DFT results

RuIr3Ga4 [I4/mmm] was studied in DFT (r2SCAN), where its average imaginary part of the interband relative permittivity (800–2500 nm) equals 15. Ba2NiReO6 [Fm-3m] was studied in r²SCAN, at 300 K with vibrations, where its equilibrium volume at 300 K (r2SCAN + phonons) equals 13.21 Å³/atom. Within hybrid DFT (HSE06), Li3OsCl8 [C222] is found to have a computed band gap of 1.48 eV. LiSrP [P-6m2] was studied in r²SCAN shifted to the HSE06 gap, where its computed absorption edge offset above Eg equals 0.34 eV, its E_onset (direct absorption, α = 10/μm) equals 2.42 eV, its direct absorption coefficient at 589 nm equals 5.9 per μm and its ideal solar cell efficiency for a 0.5 μm thick absorber with direct absorption only equals 20.9 %. Sr2CdAs2 [Cmc21] was studied in r²SCAN+rVV10, where its electron effective mass equals 0.15 m_0. Within DFT (r2SCAN), 237Np Mössbauer spectroscopy of Pb2NpO5 [Immm] is found to have a Np Mössbauer isomer shift with respect to NpAl2 of -61 mm/s. a ScAgZn2(110) slab [F-43m] (4.5 Å thick layer) was studied in DFT-PBEsol, where its surface energy γ equals 1.24 J/m2. Within DFT (r2SCAN), LaRhCu [Imma] is found to have a modulus of elasticity in shear of 25.5 GPa, an elastic modulus (E) of 71.0 GPa, a transverse contraction ratio of 0.39, a mass per unit volume of 9.23 g/cm³, an incompressibility K of 108 GPa and a universal anisotropy factor AU of 3.1. Within N12, FrRbK2OI2 [I4mm] is found to have an elastic modulus C33 of 11.71 GPa, an elastic modulus C44 of 0.88 GPa and a Poisson's ratio (Hill) of 0.322. Ge3O4 [P42/mbc] (at 600 K) was studied in DFT (r2SCAN), where its single-grain lattice thermal conductivity κl (a axis, 100 nm grain) equals 2.5 W m-1 K-1, its grain-interior phonon thermal conductivity parallel to b at 100 nm grain size equals 2.5 W m-1 K-1 and its lattice thermal conductivity along the c axis within a single 100 nm grain equals 5.0 W m-1 K-1. amorphous As33Ge32Se35 was studied in r²SCAN+rVV10 (remark: a learned potential made the glass), where its mass density ρm equals 4.713 g/cm³, its elastic modulus (E) equals 28.923 GPa, its mean number of nearest neighbours equals 2.957, its mean bond distance equals 2.456 angstrom and its formation energy equals -0.039 eV per atom. Within DFT (r2SCAN), LiCeHf2N4 [Cmcm] is found to have a magnetization M of 0.10 Bohr magnetons per atom. a-Si0.57Sc0.29Y0.08Al0.06O1.785 was studied in DFT (r2SCAN) (remark: a learned potential made the glass), where its formation energy equals -3.192 eV per atom. Within r²SCAN+rVV10, a C5H3ClCuNS(10-1) slab [P21/c] (top layer H, then SCl, H and C) is found to have a surface energy γ of 0.21 J/m2. ordered K0.5Na0.5GaBr4 [R-3] was studied in r²SCAN+rVV10, where its electric field gradient (EFG) Vzz at potassium nuclei equals -0.29 ×10²¹ V/m², its electric field gradient asymmetry η at the potassium nucleus equals 0.00, its absolute value of eQV_zz/h at the potassium nucleus equals 0.424 MHz, its frequency of the uppermost K NQR line equals 0.212 MHz, its electric field gradient (EFG) Vzz at sodium nuclei equals -0.086 ×10²¹ V/m² and its electric field gradient asymmetry η at the sodium nucleus equals 0.00. Within DFT (r2SCAN), RbFeF6 [R-3m] is found to have a frequency of the lowest Γ-point optical mode (negative values denote imaginary frequencies) of -40.38 cm^-1. Within DFT-PBEsol, ordered Cs1.5Li0.5PdH2 [Amm2] (remark: doubtful) is found to have a mh* (harmonic average over directions) of 0.996 m_0. MoSi2-type Cr2Al was studied in hybrid DFT (HSE06), where its electronic density of states near the Fermi level (within about 0.4 eV) equals 0.464 states/eV per atom, its G_VRH equals 134.8 GPa, its elastic modulus C11 equals 418.8 GPa, its elastic modulus C12 equals 109.7 GPa, its elastic modulus C13 equals 125.7 GPa and its elastic modulus C33 equals 308.8 GPa. SrScAs [P4/nmm] was studied in r²SCAN+rVV10, where its computed band gap equals 0.00 eV. Within DFT (r2SCAN), MoTeO6 [R-3] (evaluated at temperature T = 600 K) is found to have a phonon frequency below which 50% of the heat is carried for a grain size of 100 nm of 106 cm^-1 and a phonon frequency below which 90% of the heat is carried for a grain size of 100 nm of 222 cm^-1. Within r²SCAN+rVV10 with HSE06 band edges, Pm-3m TiIr3(110) on Fddd Sc2Se3(001) (remark: this method failed a lab check: a barrier's change between two metals on one substrate) is found to have an electron Schottky barrier of 0.34 eV and a hole Schottky barrier of 0.91 eV. A neutral Zn vacancy (site 3 of 4) in HfTi3Zn8 [P3m1] (36-atom cell, from the pure elements) was studied in DFT-PBEsol, where its E_f equals 1.81 eV. Ta3O6N [Cm] was studied in DFT (r2SCAN), where its average ion-clamped dielectric constant equals 5.20. Within r²SCAN+rVV10, an Au(111)/CaTiO3(100) junction is found to have a shortest film–substrate distance of 2.30 angstrom and an interface dipole Δ of 0.803 eV.